compound; symmetry; system; theory; adsorption energy of CO in the random phase approximation [eV]
(001)-oriented Zr2ZnAs surface; Amm2, no. 38; sites: 2; RPA, on RPBE's structures; -1.35